Computed values

| Crystal | Space group | Theory | Result |
|---|---|---|---|
| tetragonal YMnCuGe2 | No. 119 | r2SCAN meta-GGA | mean Bader basin volume (Y) 16.0 Å³; mean Bader basin volume (Mn) 13.5 Å³; mean Bader basin volume (Cu) 14.8 Å³; mean Bader basin volume (Ge) 21.4 Å³ |
| triclinic NaCaFe2Si4O12 | No. 1 | r²SCAN+U | mean Bader basin volume (Na) 8.0 Å³; mean Bader basin volume (Ca) 11.6 Å³; mean Bader basin volume (Fe) 8.4 Å³; mean Bader basin volume (Si) 2.8 Å³; mean Bader basin volume (O) 14.4 Å³ |
| orthorhombic Sr2RhAuIn4 | No. 38 | r2SCAN meta-GGA | mean Bader basin volume (Sr) 19.8 Å³; mean Bader basin volume (Rh) 25.0 Å³; mean Bader basin volume (Au) 28.4 Å³; mean Bader basin volume (In) 26.7 Å³ |
| Ra3Tc2O7 | I4/mmm | r2SCAN meta-GGA | mean Bader basin volume (Ra) 25.1 Å³; mean Bader basin volume (Tc) 10.6 Å³; mean Bader basin volume (O) 12.5 Å³ |
| trigonal La2GeI2 | No. 164 | r²SCAN+rVV10 | mean Bader basin volume (La) 24.2 Å³; mean Bader basin volume (Ge) 38.3 Å³; mean Bader basin volume (I) 50.2 Å³ |
| monoclinic Sc2Nb4Zn3C3 | No. 15 | r2SCAN meta-GGA | mean Bader basin volume (Sc) 11.5 Å³; mean Bader basin volume (Nb) 14.6 Å³; mean Bader basin volume (Zn) 20.7 Å³; mean Bader basin volume (C) 12.6 Å³ |
| monoclinic Tl3Mn2USe6 | No. 12 | r²SCAN+rVV10 | mean Bader basin volume (Tl) 29.0 Å³; mean Bader basin volume (Mn) 12.7 Å³; mean Bader basin volume (U) 19.6 Å³; mean Bader basin volume (Se) 29.7 Å³ |
| tetragonal Co2NiCuN | No. 123 | r2SCAN meta-GGA | mean Bader basin volume (Co) 10.3 Å³; mean Bader basin volume (Ni) 10.5 Å³; mean Bader basin volume (Cu) 12.5 Å³; mean Bader basin volume (N) 7.8 Å³ |
| orthorhombic strontium zinc oxysulfide | No. 61 | r2SCAN meta-GGA | mean Bader basin volume (Sr) 18.2 Å³; mean Bader basin volume (Zn) 12.6 Å³; mean Bader basin volume (O) 16.3 Å³; mean Bader basin volume (S) 30.8 Å³ |
| TiV2Rh5 | Pbam | r2SCAN meta-GGA | mean Bader basin volume (Ti) 8.7 Å³; mean Bader basin volume (V) 9.6 Å³; mean Bader basin volume (Rh) 16.7 Å³ |
| monoclinic Mn2As3 | No. 12 | r2SCAN meta-GGA | mean Bader basin volume (Mn) 11.4 Å³; mean Bader basin volume (As) 23.1 Å³ |
| rhombohedral PuPtH6 | No. 166 | r2SCAN meta-GGA | mean Bader basin volume (Pu) 21.0 Å³; mean Bader basin volume (Pt) 18.9 Å³; mean Bader basin volume (H) 5.9 Å³ |